1. calcium lanthanum copper sulfide CaLa4Cu6S10 (space group P-1, no. 2): r2SCAN band gap pressure coefficient -2.8 meV/GPa, computed volumetric deformation potential of the energy gap 0.21 eV, computed slope of the minimum direct gap vs. ln(V/V0) -0.59 eV, hydrostatic bulk modulus 75.5 GPa
2. Sr3CoRuO6 (space group C2/c): r2SCAN+U band gap pressure coefficient -14.3 meV/GPa, computed volumetric deformation potential of the energy gap 1.62 eV, computed slope of the minimum direct gap vs. ln(V/V0) 1.81 eV, log-log slope of magnetic moment versus volume 0.03, hydrostatic bulk modulus 113 GPa
3. Cs2Mn(SO4)F3 (space group P21/c): r2SCAN+U band gap pressure coefficient 0.5 meV/GPa, computed volumetric deformation potential of the energy gap -0.01 eV, computed slope of the minimum direct gap vs. ln(V/V0) -0.16 eV, log-log slope of magnetic moment versus volume 0.08, hydrostatic bulk modulus 29.2 GPa
4. barium indium iridium oxide Ba4InIrO8 (space group Cmmm, no. 65): r2SCAN band gap pressure coefficient -16.6 meV/GPa, computed volumetric deformation potential of the energy gap 1.73 eV, computed slope of the minimum direct gap vs. ln(V/V0) 2.07 eV, log-log slope of magnetic moment versus volume 0.12, hydrostatic bulk modulus 104 GPa